Calculated properties

With DFT (LDA), we obtain for MnCaO<sub>3</sub> (space group Pnma) (remark: not the ground state) a total magnetic moment of 3.0 μB/formula unit.